{"compound": "rhombohedral CoZrF6", "space_group": "R-3m", "method": "r²SCAN+U", "mean Bader atomic volume of cobalt [Å3]": 9.2, "mean Bader atomic volume of zirconium [Å3]": 9.9, "mean Bader atomic volume of fluorine [Å3]": 16.4}
{"compound": "Li4Ba2SrCaP4", "space_group": "C2/m", "system": "+1.5% uniaxial strain along [100]", "method": "r²SCAN", "hole effective mass (harmonic mean over directions) [m_0]": 0.339}
{"compound": "trigonal Ba3YbNb2O9", "space_group": "P-3m1", "method": "r²SCAN", "(ρλ)_max (worst transport axis) [×10⁻¹⁶ Ω m²]": 65.3, "degree of transport spin polarisation [%]": -52}
{"compound": "CaRhIn4", "space_group": "Pmma", "method": "r²SCAN with spin–orbit coupling", "remark": "The undoped crystal's own electrons and holes change the coefficient by 10 μV/K or more up to 10²¹ per cm³ at 300 K, up to 10²¹ at 600 K and up to 10²¹ at 900 K, and the second set's often at heavier doping and lower temperature too. Those values, of which some even have their sign reversed, hang on the overlap, and on giving electrons and holes the same relaxation time. HSE06 gives these bands no gap", "intrinsic carrier density at 300 K [cm⁻³]": 3.5e+21, "intrinsic carrier density at 600 K [cm⁻³]": 3.5e+21, "intrinsic carrier density at 900 K [cm⁻³]": 3.5e+21}
{"compound": "monoclinic Sm2(C4O4)3·4H2O", "space_group": "P21/c", "method": "r²SCAN+rVV10", "effective mass of holes at an angle of 9° to [10−1] [m_0]": 11, "hole effective mass along the b axis [m_0]": 12, "effective mass of holes at an angle of 10° to [101] [m_0]": 27}
{"compound": "La3Os2O10", "space_group": "C2/m", "system": "(110) surface, ending in half a plane of La over O and O", "method": "r²SCAN", "average surface energy of the two slab faces [J m-2]": 1.13, "average isotropic surface stress (positive = tensile) [N/m]": 0.3}
{"compound": "Zr4AgIn3", "space_group": "I4/mmm", "method": "r²SCAN", "Zr 4d PDOS at EF (states/eV/Zr atom)": 1.30, "Ag 4d PDOS at EF (states/eV/Ag atom)": 0.11, "In 5s PDOS at EF (states/eV/In atom)": 0.022, "In 5p PDOS at EF (states/eV/In atom)": 0.29}
{"compound": "Cu2HgSnTe3Se", "space_group": "Cm", "method": "r²SCAN with spin–orbit coupling", "remark": "The undoped crystal's own electrons and holes change the coefficient by 10 μV/K or more up to 10²⁰ per cm³ at 300 K, up to 10²⁰ at 600 K and up to 10²⁰ at 900 K, and the second set's often at heavier doping and lower temperature too. Those values, of which some even have their sign reversed, hang on the overlap, and on giving electrons and holes the same relaxation time. r2SCAN can close a real gap. HSE06 gives these bands a gap of 0.15 eV", "Seebeck coefficient α (undoped, direction of maximum σ, T = 300 K) [μV K⁻¹]": 8, "Seebeck coefficient α (undoped, direction of maximum σ, T = 600 K) [μV K⁻¹]": -9, "Seebeck coefficient α (undoped, direction of maximum σ, T = 900 K) [μV K⁻¹]": -21, "intrinsic thermopower along the second most conductive direction at 300 K [μV K⁻¹]": 2, "intrinsic thermopower along the second most conductive direction at 600 K [μV K⁻¹]": -16, "intrinsic thermopower along the second most conductive direction at 900 K [μV K⁻¹]": -29}
{"compound": "orthorhombic Sr2RhCu", "space_group": "Amm2", "method": "r²SCAN", "Vzz(Rh) [×10²¹ V/m²]": 2.99, "asymmetry parameter of the electric field gradient at Rh": 0.01, "Vzz(Cu) [×10²¹ V/m²]": -4.33, "asymmetry parameter of the electric field gradient at Cu": 0.61, "size of the Cu NMR quadrupolar coupling CQ [MHz]": 23.0, "highest nuclear quadrupole resonance frequency of copper [MHz]": 12.2}
{"compound": "orthorhombic MgPb2", "space_group": "Pnma", "method": "GGA-PBEsol", "DOS within ~0.4 eV of EF [states/eV per atom]": 0.465}
{"compound": "C10H6B2F4N4", "space_group": "C2/m", "system": "at 2 GPa", "method": "rVV10", "remark": "without LO-TO splitting", "top zone-centre optical mode [cm⁻¹]": 3404}
{"compound": "RbIrAsO6", "space_group": "P312", "method": "r²SCAN", "DOS within ~0.2 eV of EF [states/eV per atom]": 0.275, "spin polarization ratio near the Fermi energy [%]": 72.90, "maximum site-projected spin moment [Bohr magnetons]": 1.425}